Computed values

rVV10 gives Ga₂Al₃B₃N₈ (space group P6̄m2) a calculated minimum direct band gap of 1.592 eV. r2SCANh gives BaCF (space group C2/m) (under +4.5% shear between [100] and [010]) a calculated minimum direct band gap of 4.455 eV.